Computed values

Task: estimate the WC result for orthorhombic PtPd2Co3Si3 in Amm2 (remark: another spin order may be lower).
Answer: total spin moment 1.64 μB per formula unit

Q: What does r²SCAN give for hexagonal Fe2Ni7 in P-62m?
A: The total magnetization is 10.44 μB per formula unit.

Q: What does r2SCAN+rVV10 give for rhombohedral MgCdTe2 in R3m?
A: The total magnetization is 0.00 μB per formula unit.

Q: What does r²SCAN give for hexagonal Y2LuMn3O9 in P63cm?
A: The total spin moment per formula unit is 0.00 μB.

Task: estimate the r2SCAN+U+rVV10 result for cubic Na6FeBr2Cl6 in Fm-3m.
Answer: total magnetization 0.00 μB per formula unit

Q: What does GGA-PBE give for cubic Zn6MnO8 in Fm-3m (remark: another spin order may be lower)?
A: The magnetic moment per formula unit is 3.0 μB.

Task: estimate the r²SCAN result for monoclinic Al2UO6 in C2/m.
Answer: magnetic moment per formula unit 0.00 μB

Q: What does rev-vdW-DF2 give for cubic BaCuSi in P213?
A: The net moment per formula unit is 0.00 μB.

Q: What does r²SCAN give for Y3Sc2Sn3 in P63/mcm (remark: the magnetic order is undecided)?
A: The magnetic moment per formula unit is 0.71 μB.

Q: What does optB86b-vdW give for rhombohedral ZrSb2H in R3m?
A: The net magnetic moment is 0.00 μB/formula unit.

Task: estimate the r²SCAN result for tetragonal Cu3Hg2Ga3Sn4Se16 in P-4.
Answer: total magnetic moment 0.00 μB/formula unit

Task: estimate the GGA-PBEsol result for Sr2HfRuO6 in I4/m.
Answer: net moment m per formula unit 2.00 μ_B